Within r2SCAN+rVV10, PdSBrCl (P-1, No. 2) is found to have a conventional cell volume of 187.9 Å³ and a number of atoms in the cell of 8. NiCu2 (I4/mmm) was studied in EAM (force field), where its unit cell volume (Z = 2) equals 69.20 Å³.